Ta<sub>3</sub>WN<sub>4</sub>(100) (Imm2), film thickness 7.3 Å by MACE-MPA-0 (machine-learned potential) → surface energy per unit area 2.28 J m-2
ThRu<sub>3</sub>B<sub>2</sub>(10-11) (P6/mmm) by r2SCAN → surface energy per unit area 2.13 J m-2
CsLu<sub>4</sub>In<sub>5</sub>(001) (P4/mmm), alternate slab termination by PBE → surface energy per unit area 0.40 J m-2
Hf<sub>2</sub>Pd(103) (I4/mmm) by PBE → surface energy per unit area 1.62 J m-2
LaRu(211) (Pm-3m) by PBE (remark: perhaps lowered by a distortion) → surface energy per unit area 0.62 J m-2
NiCu<sub>2</sub>(111) (Fm-3m), film thickness 15.9 Å by WC (remark: doubtful: it includes the strain energy of another functional's geometry) → surface energy per unit area 1.20 J m-2
SrSnN<sub>2</sub>(100) (P4/nmm), film thickness 8.0 Å by SevenNet-0+D3(BJ) (machine-learned potential) → surface energy per unit area 0.98 J m-2
KTiO2 (R-3m), (0001) surface by PBE → surface energy per unit area 0.22 J m-2
SrAlSiH(01-11) (P3m1) by r2SCAN+rVV10 (remark: may be polar) → surface energy per unit area 1.07 J m-2
AlN (F-43m), (110) surface, 12.4 Å film by LAK (remark: doubtful: it includes the strain energy of another functional's geometry) → surface energy per unit area 2.48 J m-2
akimotoite (MgSiO<sub>3</sub>) (R-3), (0001) surface plane, film thickness 18.3 Å by r2SCAN → surface energy per unit area 1.25 J m-2
covellite CuS(11-21) by r2SCAN → surface energy per unit area 0.53 J m-2
Au2HfAl (Fm-3m), (111) surface by r2SCAN+rVV10 → surface energy per unit area 1.45 J m-2
Ni2B (I4/mcm), (101) surface, 6.4 Å film by PET-OMat-S (machine-learned potential) → surface energy per unit area 2.28 J m-2
hcp Pt(11-20), film thickness 5.5 Å by RPBE (remark: doubtful: it includes the strain energy of another functional's geometry) → surface energy per unit area 1.85 J m-2; vs experiment: Pt (Fm-3m): mean surface energy 2.28 J/m² (polycrystal)
CuZnS<sub>2</sub>(10-17) (R3m) by r2SCAN → surface energy per unit area 0.60 J m-2